Simulation summary

With DFT (r2SCAN), we obtain for Fe$_{4}$MnRu in F$\bar{4}$3m a magnetisation of 1.12 T and a spin polarisation at Fermi level of -59 %.